Computed values

Task: estimate the HSEsol result for ZnInAsTe (R3m).
Answer: volume of the unit cell (hexagonal axes) 333.8 Å³, number of atoms in the cell 12 and volume per atom 27.82 Å³